Simulation summary

Calculations on Cu₂MnSe₄Zr [Fmm2] with PET-OMat-S+D3(BJ) (machine-learned potential) yield a conventional cell volume (32 atoms) of 733.0 Å³.

With r²SCAN, we obtain for C₃Si₂Ta [Imm2] a conventional cell volume of 138.3 Å³, a number of formula units Z of 2 and a volume per atom of 11.53 Å³.